r2SCAN run on Ba7Al10 [R-3m], (10-11) surface, ending in Ba over 2 Al and Al finished: workfunction = 2.10 eV